NiGeSi2P4 in I-42m by DFT-r2SCAN -> cell volume (Z = 2) 284.8 Å³